DFT results

crystal  space group  case  method  remark  result
CaPdGa6  P4/mmm  on the lattice of CaPdAl6  MACE-MPA-0 (machine-learned potential)  -  lowest optical phonon at the zone centre (negative if imaginary) 51.84 cm⁻¹
C5H4O2N4  P-1  -  r2SCAN+rVV10  -  distance to the next valence band 0.07 eV
BaZnIn2Sn  I4mm  -  DFT-r2SCAN  -  permittivity at 633 nm (ε1) 0.42; permittivity at 633 nm (ε2) 29
Sr3Ca3GeS8  R-3m  -  SevenNet-0 (machine-learned potential)  -  bulk modulus 51 GPa
FePd9In2  P4/mmm  -  DFT-r2SCAN  -  volume 15.4 Å³/atom
CuZnV2O7  C2  -  r2SCAN and HSE06  -  elastic constant (C46) -6.5 GPa
BaSr  P21/m  -  DFT-r2SCAN  -  energy above hull 0.0 meV/atom; cohesive energy 1.93 eV/atom; density 3.06 g/cm³
PtSe2(0001) deposited on K2S(111)  -  -  r2SCAN+rVV10  this method failed a lab check: work of separation  work of separation 0.284 J/m²
GdPt2In  P63/mmc  -  DFT-r2SCAN  -  wavelength (dip in reflectance) 410 nm; reflectance (dip in reflectance) 41 %
Ga4SnSb2Te  I-42m  P = 4 GPa  DFT (LDA)  -  lowest optical phonon at the zone centre (negative if imaginary) 40.74 cm⁻¹
amorphous Si36.36O45.45N18.18  -  Ir replacing Si (IrSi), site-averaged  DFT-HSE06  this method missed its lab check in oxides; a learned potential made the glass; HSE06 spreads holes too much in silica  vertical level above valence band (charge -2 to -1) 3.08 eV; vertical level below conduction band (charge -2 to -1) 2.37 eV
LaSc4S6  Cmcm  -  DFT-r2SCAN  -  field gradient Vzz (La) 12.9 ×10²¹ V/m²; field gradient's asymmetry (La) 0.58; quadrupole coupling size (La) 64.2 MHz; highest NQR line (La) 13.3 MHz
VTeI  P21/m  -  r2SCAN+rVV10  -  magnetic moment 0.67 μB/atom
SrO3  Aea2  N replacing O (NO), on the 4a site, fractional coordinates 0, 0, 0.47  r2SCAN with HSE06 band edges  -  unpaired electrons (charge +1) 0.00; unpaired electrons (charge 0) 1; unpaired electrons (charge -1) 0.00
ordered MgTe0.8S0.2  I-4m2  T = 300 K  r2SCAN+rVV10  -  median free path (heat carriers) 86 nm; median speed (heat carriers) 1.9 km/s; median lifetime (heat carriers) 44 ps
Ag6InSn  Cmmm  periodic 1/1 multilayer  PET-OMat-S (machine-learned potential)  -  formation energy -0.03 eV/atom
Re(0001)/arsenene monolayer contact  -  -  r2SCAN+rVV10 with HSE06 band edges  this method failed a lab check: a barrier's change between two contacts, against spectra  electron barrier 0.697 eV; hole barrier 1.41 eV
Ba2SrWO6  R-3  Eu replacing Sr (EuSr), growth conditions giving the lowest defect formation energy  r2SCAN with HSE06 band edges  Its formation energy is below zero at every Fermi level, so either the crystal takes up this defect in bulk, or a competing phase that would limit it isn't listed  formation energy with Fermi level at valence band top (charge +3) -5.74 eV; formation energy with Fermi level at valence band top (charge +2) -4.70 eV; formation energy with Fermi level at valence band top (charge +1) -3.38 eV; formation energy with Fermi level at valence band top (charge 0) -0.17 eV
Sc5Ge3N  P63/mcm  (0001) facet  DFT-r2SCAN  -  surface energy 1.46 J/m2
ordered Hg0.5Cd0.5Te  Pna21  -  r2SCAN+D3  -  bulk modulus 42 GPa; shear modulus 13 GPa; Young's modulus 36 GPa
CaAgAlF6  P-31c  -  r2SCAN shifted to the HSE06 gap  -  onset of direct absorption at 1 per μm 5.89 eV; computed onset above band gap 0.76 eV; onset of direct absorption at 10 per μm 8.47 eV; direct absorption at 589 nm 0.00 per μm; efficiency of an ideal solar cell 0.5 μm thick by direct absorption 0.0 %
La2IrPd3Ga4  P-4m2  -  DFT-r2SCAN  -  width of hyperbolic range 0.00 eV; mean interband ε2 from 800 to 2500 nm 41
wurtzite AlN  P63mc  Sc–Sc defect pair (ScAl–ScAl)  DFT-HSE06  -  binding energy (positive if they attract) (Fermi level at the valence band's top) -0.01 eV; binding energy (positive if they attract) (Fermi level at mid-gap) -0.01 eV; binding energy (positive if they attract) (Fermi level at the conduction band's bottom) 0.36 eV; binding energy (positive if they attract) (between neutral defects) -0.01 eV
TiNi5  Cmmm  +0.75% biaxial strain in the (001) plane  r2SCAN+rVV10  -  density of states within about 0.2 eV of the Fermi level 1.034 states/eV per atom; energy relative to the unstrained cell 0.955 meV/atom; mean in-plane stress, positive in tension 1.841 GPa